orthorhombic Al7Fe5Sc [Imm2, #44]
functional: r2SCAN
energy above the convex hull: 0.0 meV/atom
cohesive energy: 4.39 eV/atom
density of states at the Fermi energy: 0.35 per eV per atom
bare Sommerfeld coefficient: 10.7 mJ/(mol K²)
density ρ: 4.66 g/cm3

rhombohedral Sn2Co3Hf2 [R3m, #160]
functional: r2SCAN
energy above the convex hull: 12 meV/atom
cohesive energy: 5.15 eV/atom
density of states at the Fermi energy: 0.55 per eV per atom
bare Sommerfeld coefficient: 9.03 mJ/(mol K²)
density ρ: 11.07 g/cm3
formation enthalpy with spin-orbit coupling: -0.379 eV/atom

Sr2Pd4PtSn3 [P-4m2]
functional: r2SCAN
energy above the convex hull: 80 meV/atom
cohesive energy: 4.22 eV/atom
density of states at the Fermi energy: 0.52 per eV per atom
bare Sommerfeld coefficient: 12.2 mJ/(mol K²)
density ρ: 8.60 g/cm3
formation enthalpy with spin-orbit coupling: -0.665 eV/atom

orthorhombic AuNi2La2 [Cmmm, #65]
functional: r2SCAN
energy above the convex hull: 10 meV/atom
cohesive energy: 4.64 eV/atom
density of states at the Fermi energy: 0.75 per eV per atom
bare Sommerfeld coefficient: 8.85 mJ/(mol K²)
density ρ: 9.17 g/cm3
formation enthalpy with spin-orbit coupling: -0.528 eV/atom

monoclinic Ni3ScSi2 [C2/m, #12]
functional: r2SCAN, quasi-harmonic to first order, at constant pressure, with the electrons' part, if any
constant-pressure heat capacity C_p at room temperature computed with the r2SCAN functional: 135.6 J/(mol K)

cubic Cu2Ta3N [P4132, #213]
functional: r2SCAN
energy above the convex hull: 62 meV/atom
cohesive energy: 6.56 eV/atom
density of states at the Fermi energy: 0.62 per eV per atom
bare Sommerfeld coefficient: 8.76 mJ/(mol K²)
density ρ: 14.01 g/cm3
formation enthalpy with spin-orbit coupling: -0.485 eV/atom

chalcopyrite BeSiP2
functional: PET-OMAD-S (machine-learned potential)
lowest ω_opt(Γ) (< 0 if imaginary): 173.5 cm⁻¹
orientation-averaged linear thermal expansion coefficient α_L(300 K): 3.056 ×10⁻⁶ K⁻¹
average Grüneisen parameter at room temperature: 0.452
isobaric heat capacity at room temperature: 75.36 J/(mol K)
S at 298.15 K: 68.96 J/(mol K)

monoclinic Ti5O [C2/c, #15]
functional: r2SCAN, harmonic
band-edge frequency ratio f_upper/f_lower of the first phononic bandgap calculated with r2SCAN (1 if no gap exists): 1.02
zero-point energy (r2SCAN): 49.1 meV/atom
r2SCAN phonon entropy S_ph(298 K): 140.4 J/(mol K)

trigonal MoTiS3Te [P3m1, #156]
functional: PBEsol+DMFT
Sommerfeld coefficient: 6.936 mJ/(mol K²)

rhombohedral Mo2Hf2C3 [R-3m, #166]
functional: PBEsol+DMFT
Sommerfeld coefficient: 8.645 mJ/(mol K²)

TaNbSn4 [I422]
functional: PBEsol+DMFT
Sommerfeld coefficient: 9.006 mJ/(mol K²)

BiScOsO6 [P-31c]
functional: r2SCAN
energy above the convex hull: 46 meV/atom
cohesive energy: 5.39 eV/atom
density of states at the Fermi energy: 0.39 per eV per atom
bare Sommerfeld coefficient: 8.37 mJ/(mol K²)
density ρ: 7.62 g/cm3
formation enthalpy with spin-orbit coupling: -1.837 eV/atom

monoclinic Ga3RhMg3 [C2/m, #12]
functional: r2SCAN
energy above the convex hull: 55 meV/atom
cohesive energy: 3.06 eV/atom
density of states at the Fermi energy: 0.34 per eV per atom
bare Sommerfeld coefficient: 5.60 mJ/(mol K²)
density ρ: 5.01 g/cm3

trigonal Co2ZrP2(11-20) slab [P-3m1, #164], 5.4 Å film
functional: PBEsol+DMFT
Sommerfeld coefficient: 18.045 mJ/(mol K²)

tetragonal Cu2Pd9Sb [P4/mmm, #123]
functional: r2SCAN
energy above the convex hull: 38 meV/atom
cohesive energy: 4.10 eV/atom
density of states at the Fermi energy: 0.78 per eV per atom
bare Sommerfeld coefficient: 22.2 mJ/(mol K²)
density ρ: 11.25 g/cm3
formation enthalpy with spin-orbit coupling: -0.161 eV/atom

hexagonal In3Rh2Ca3 [P-62m, #189]
functional: r2SCAN
energy above the convex hull: 108 meV/atom
cohesive energy: 3.54 eV/atom
density of states at the Fermi energy: 0.57 per eV per atom
bare Sommerfeld coefficient: 10.80 mJ/(mol K²)
density ρ: 5.72 g/cm3